compound	space group	theory	result
B2 TiOs	-	r2SCAN-L	unit-cell volume 29.50 Å³; number of formula units Z 1; volume per atom 14.75 Å³
HoPt3 intermetallic	Pm-3m, No. 221	DFT-PBEsol	unit-cell volume 66.24 Å³; number of formula units Z 1
cesium potassium magnesium bromide (Cs4KMg3Br12)	Im-3m, No. 229	r2SCAN+rVV10	unit-cell volume (Z = 2) 1337 Å³
Ba2NiZn intermetallic	R3m, No. 160	WC	unit-cell volume (hexagonal axes, Z = 3) 382.8 Å³; volume per atom 31.90 Å³
copper chromium selenide (Cu2Cr5Se8)	P-3m1, No. 164	r2SCAN+rVV10	unit-cell volume (Z = 1) 289.1 Å³
cerium promethium holmium nitride (Ce3Pm2HoN6)	C2/m, No. 12	DFT-r2SCAN	unit-cell volume (Z = 2) 384.7 Å³
ScAsTe	P4/nmm, No. 129	DFT-r2SCAN	unit-cell volume (Z = 2) 134.2 Å³
MgCdZn4P4	C2/m	DFT-r2SCAN	unit-cell volume 354.8 Å³; number of atoms in the cell 20
V2Al intermetallic	P4_2/mnm, No. 136	PET-OMat-S (machine-learned potential)	unit-cell volume (30 atoms) 420.8 Å³
In4N3P	Cc	PET-MAD-S 1.6 (machine-learned potential)	unit-cell volume 566.3 Å³; number of formula units Z 4
MnIr5 intermetallic	Cmmm, No. 65	DFT-r2SCAN	unit-cell volume 168.4 Å³; number of atoms in the cell 12
LuC3O6H3	R3m, No. 160	vdW-DF-C09	unit-cell volume (hexagonal axes, 39 atoms) 349.0 Å³
Sc2LuAlO6	R3	DFT-PBE	unit-cell volume (hexagonal axes) 348.2 Å³; number of formula units Z 3
LaBr2Cl	Pm	DFT-PBEsol	unit-cell volume 229.4 Å³; number of formula units Z 2; volume per atom 28.68 Å³
NbZr3Ga2 intermetallic	Fmm2, No. 42	MACE-MPA-0 (machine-learned potential)	unit-cell volume 468.2 Å³; number of formula units Z 4
MgPbBi2	P4/mmm	DFT-PBEsol	unit-cell volume 113.1 Å³; number of formula units Z 1; volume per atom 28.28 Å³
Ir2CoZn intermetallic	R3m, No. 160	DFT-PBEsol	unit-cell volume (hexagonal axes, Z = 3) 157.2 Å³; volume per atom 13.10 Å³
Sc4RhCu2Ga intermetallic	R-3m, No. 166	DFT-PBEsol	unit-cell volume (hexagonal axes, Z = 3) 406.2 Å³
Zr4CoAs	P4/mcc	DFT-PBE	unit-cell volume (12 atoms) 232.2 Å³
Pd3Ni3Ag2AuIn6	R3, No. 146	PET-OMat-S (machine-learned potential)	unit-cell volume (hexagonal axes) 840.8 Å³; number of formula units Z 3; volume per atom 18.68 Å³
Ca2PI	R-3m	DFT-PBEsol	unit-cell volume (hexagonal axes, 12 atoms) 342.4 Å³; volume per atom 28.53 Å³
CsPbI2Br	P4/mmm, No. 123	PET-OMat-S+D3(BJ) (machine-learned potential)	unit-cell volume 235.6 Å³; number of formula units Z 1
W2Al intermetallic	P-3m1, No. 164	DFT (LDA)	unit-cell volume 45.10 Å³; number of atoms in the cell 3
cobalt nitride (Co8N)	Fm-3m, No. 225	DFT-r2SCAN	unit-cell volume 368.6 Å³; number of atoms in the cell 36; volume per atom 10.24 Å³
Ru2RhAl3 intermetallic	P-3m1, No. 164	PET-OMAD-S (machine-learned potential)	unit-cell volume (Z = 1) 78.58 Å³
yttrium nickel germanide (YNi2Ge)	R-3m, No. 166	DFT-PBEsol	unit-cell volume (hexagonal axes) 193.5 Å³; number of formula units Z 3
rock-salt HfN	Fm-3m	DFT (LDA)	unit-cell volume (Z = 4) 88.96 Å³
NiCuAl2 intermetallic	Fm-3m, No. 225	PET-OMat-S (machine-learned potential)	unit-cell volume 200.3 Å³; number of atoms in the cell 16; volume per atom 12.52 Å³
Na3LaMg6As6	R-3	DFT-r2SCAN	unit-cell volume (hexagonal axes) 1111 Å³; number of formula units Z 3; volume per atom 23.15 Å³
wurtzite BAs	P63mc	DFT-PBE	unit-cell volume (4 atoms) 55.79 Å³; volume per atom 13.95 Å³
ZrGa2Al	P-3m1	DFT-r2SCAN	unit-cell volume 204.5 Å³; number of atoms in the cell 12
aluminum niobium oxide (AlNbO4)	F-43m, No. 216	BEEF-vdW	unit-cell volume 578.2 Å³; number of formula units Z 4